Compound & Space group & System & observed & Functional & Remark & Result \\
\hline
(10-11)-oriented LiBi3SiO7 surface & #173 & - & - & DFT-r2SCAN & - & γ_surf 0.62 J m⁻² \\
PdPbS & #29 & - & - & DFT-HSE06 & - & theoretical band-gap energy 0.00 eV \\
Ge7Si25 & P1 & - & - & DFT-r2SCAN & - & volume 20.7 A^3/atom \\
Nb2SeS3 & #164 & - & - & rev-vdW-DF2 & doubtful: it includes the strain energy of another functional's geometry & mixing energy relative to NbSe2 and NbS2 in the P-3m1 structure -1.022 meV per atom \\
Y2Ge & R-3m & - & - & DFT-r2SCAN & - & minimum optical phonon frequency ω_min at the Γ point (imaginary modes negative) 130.9 1/cm \\
SnPbAs2 & #160 & - & - & r2SCAN+rVV10 & - & ΔH_f 0.03 eV/atom \\
Mg on AlP(110) & - & - & - & r2SCAN with HSE06 band edges & this method failed a lab check: a barrier's change between two contacts on one III–V crystal; this method failed a lab check: a barrier's change between two nitrides or other such compounds on Si or Ge & Schottky barrier to the conduction band 0.803 eV; Schottky barrier to the valence band 1.45 eV \\
AlSb/MgTe0.5625S0.4375 grown on Al0.875Ga0.125Sb(110) & - & - & - & HSE06+SOC & this method failed a lab check: barrier for electrons & electron barrier from AlSb into MgTe0.5625S0.4375 -0.251 eV \\
inverse perovskite Yb3SnO & - & - & - & DFT-r2SCAN & - & ΔH_f -1.78 eV/atom \\
YCuP & #187 & - & - & DFT-r2SCAN & - & density of states at the Fermi energy 0.44 per eV per atom \\
I41/amd Sn(110) on I41/amd MoB(001) & - & - & - & r2SCAN+rVV10 & - & work per unit area to separate the interface into two free surfaces 2.03 J m⁻²; minimum atom–atom distance between film and substrate 2.33 Å; work function of Sn minus that of MoB -0.10 eV \\
Tl2Si2O7 & #12 & - & - & DFT-r2SCAN & - & magnetic moment per atom 0.00 μ_B/atom \\
MoSi2-type Au2Al & I4/mmm & - & Au2Al (phase not stated): formation enthalpy -25 kcal/mol (298 K) & r2SCAN+rVV10 & - & ΔH_f -0.30 eV/atom \\
Ba2MgGa2P4 & C2/m & - & - & HSE06+SOC & - & conductivity-to-relaxation-time ratio (undoped, most conductive direction, 600 K) 0.0034 ×10¹⁸ per Ω m s; conductivity-to-relaxation-time ratio (undoped, most conductive direction, 900 K) 0.12 ×10¹⁸ per Ω m s; undoped electrical conductivity over relaxation time along the second principal axis at 600 K 0.0032 ×10¹⁸ per Ω m s; undoped electrical conductivity over relaxation time along the second principal axis at 900 K 0.10 ×10¹⁸ per Ω m s; relaxation-time-normalized conductivity at 600 K (undoped, third-highest principal value) 0.00073 ×10¹⁸ per Ω m s; relaxation-time-normalized conductivity at 900 K (undoped, third-highest principal value) 0.021 ×10¹⁸ per Ω m s \\
CdTe & #181 & - & - & r2SCAN+SOC & The undoped crystal's own electrons and holes change the coefficient by 10 μV/K or more up to 10¹⁹ per cm³ at 900 K, and the second set's often at heavier doping and lower temperature too. Those values hang on the gap, and on giving electrons and holes the same relaxation time. r2SCAN usually makes a gap too narrow. HSE06 gives these bands a gap of 0.81 eV & Seebeck coefficient along a at zero doping and T = 300 K -722 uV/K; Seebeck coefficient along a at zero doping and T = 600 K -378 uV/K; Seebeck coefficient along a at zero doping and T = 900 K -260 uV/K; thermoelectric power of the undoped crystal parallel to the c axis at 900 K -132 uV/K \\
K2NaUCl6 & #14 & - & - & r2SCAN+U & - & magnetic moment on the uranium atom 2.72 μB \\
Ti6Co16Si7 & #225 & - & - & DFT-r2SCAN & - & largest magnetic moment from the spin density integrated over an atomic sphere 1.14 μB; min E(other magnetic orders) − min E(altermagnetic orders) -59 meV per magnetic atom \\
ZrPd4Pt & #65 & - & - & DFT-r2SCAN & - & unscreened plasma energy of the conduction electrons 4.29 eV; lowest bare plasma energy over all polarisations 3.90 eV; lowest volume plasmon energy E_p 9.04 eV; solar energy absorption of an opaque layer 41 %; visible light transmittance of a 10 nm film 15 %; bandwidth of hyperbolic dispersion 0.00 eV \\
CoNi2 & #71 & - & - & DFT-PBEsol & - & plasma frequency of the majority-spin carriers 5.3 eV; N(E_F) for majority spin 0.16 per eV per atom; majority-spin electron–phonon coupling constant λ 0.057; spin-resolved λ_tr for the majority channel 0.055; Drude plasma energy ħω_p in the minority-spin channel 3.4 eV; minority-spin density of states at the Fermi level 0.64 per eV per atom \\
Sc3Ni2Ge4 & C2/m & - & - & DFT-r2SCAN & - & partial DOS of Sc 3d states at E_F per eV and Sc atom 0.50; partial DOS of Ni 3d states at E_F per eV and Ni atom 0.46; partial DOS of Ge 4s states at E_F per eV and Ge atom 0.015; partial DOS of Ge 4p states at E_F per eV and Ge atom 0.18 \\
Mg2InTaO6 & #146 & - & - & DFT-r2SCAN & - & maximum e_33 over all directions 0.66 C/m2; largest longitudinal piezoelectric charge coefficient 4.7 pC/N; highest shear-mode piezoelectric charge coefficient 9.8 pC/N; magnitude of the hydrostatic piezoelectric coefficient d_h 1.4 pC/N; maximum g_33 over all directions 34.4 mV m/N; maximum piezoelectric coupling k² for the thickness mode 1.1 % \\
VTaO4 & #13 & neutral O-site vacancy (v_O) (next to 1 Ta and 2 V), 24-atom supercell, elemental reference states & - & r2SCAN+D3(BJ)-ATM & doubtful: it includes the strain energy of another functional's geometry & defect formation enthalpy ΔH_f 6.46 eV \\
FePtPaO6 & #163 & - & - & DFT-r2SCAN & - & T_N 77 K; mean-field ordering temperature 100 K; Curie-Weiss temperature θ_CW -151 K; magnon bandwidth W 13 meV; maximum spin-wave velocity 9.1 km/s; spin-wave velocity along the slowest direction 5.2 km/s \\
SrBi2O4 & #12 & F dopant on an O site (F_O), Wyck. 4i, x/a = 0.33, y/b = 0, z/c = 0.58 & - & r2SCAN+rVV10 with HSE06 band edges & - & zero-phonon energy for hole capture at a centre of charge -1 3.04 eV; relaxation energy for hole capture in charge state -1 0.64 eV; mean phonon energy ħω for hole capture at q = -1 38 meV; lower bound on the Huang–Rhys factor S for hole capture in charge state -1 16.8; classical hole capture barrier (q = -1) 2.27 eV; emission peak energy for radiative hole capture in charge state -1 2.40 eV \\